DFT results

| Formula | Space group | Functional | Remark | Result |
|---|---|---|---|---|
| Ti₄AlSiN₂ | Pmma | r²SCAN | - | conventional cell volume 605.8 Å³; number of formula units Z 6 |
| Nb₃Au₅ | P4/mmm | SevenNet-0 (machine-learned potential) | - | conventional cell volume 144.5 Å³; number of atoms in the cell 8; volume per atom 18.06 Å³ |
| Sr | P6₃/mmc | LDA | - | conventional cell volume (4 atoms) 194.4 Å³ |
| Sc₄TiVCo₆ | C2/m | r²SCAN | doubtful | conventional cell volume (24 atoms) 348.7 Å³; volume per atom 14.53 Å³ |
| Y4Mg3Ir2 | P2/m | r²SCAN | - | conventional cell volume (Z = 1) 225.2 Å³ |
| Cs4OBrI | I4mm | MACE-MPA-0 (machine-learned potential) | - | conventional cell volume (14 atoms) 640.5 Å³ |
| WMoO6 | P4/mmm | GGA-PBE | - | conventional cell volume (8 atoms) 112.8 Å³; volume per atom 14.10 Å³ |
| C14 TaFe₂ | - | r²SCAN | - | conventional cell volume (12 atoms) 162.0 Å³ |
| HfTa2 | P-6m2 | GGA-PBEsol | - | conventional cell volume 56.50 Å³; number of formula units Z 1 |
| K2Ti4O9 | C2/c | r²SCAN+U | - | conventional cell volume 1604 Å³; number of atoms in the cell 120; volume per atom 13.37 Å³ |
| PbMo4Re2Se2S6 | P-1 | r²SCAN | - | conventional cell volume (Z = 1) 294.9 Å³ |
| Mg₂Pt | P4/nmm | r²SCAN | - | conventional cell volume (6 atoms) 110.3 Å³ |
| NbMoF6 | Fm-3m | PET-OMat-S (machine-learned potential) | - | conventional cell volume 588.0 Å³; number of formula units Z 4 |
| RbNpS₂ | R-3m | r²SCAN+rVV10 | - | conventional cell volume (hexagonal axes, Z = 3) 344.0 Å³ |
| PdNi2InSb | P3m1 | mBEEF | - | conventional cell volume 80.60 Å³; number of atoms in the cell 5; volume per atom 16.12 Å³ |
| Hf6NiGaSb | P-6 | r²SCAN | - | conventional cell volume 178.5 Å³; number of atoms in the cell 9 |